First-principles data

Formula, Symmetry, measured, Functional, Δn (HSE06), Index of refraction calculated with HSE06
aluminum nitride (AlN), "P6122, no. 178", AlN (P63mc): refractive index = 2.1, "HSE06, on the structure from r²SCAN, of the electrons alone, at long wavelengths", 0.017, 1.880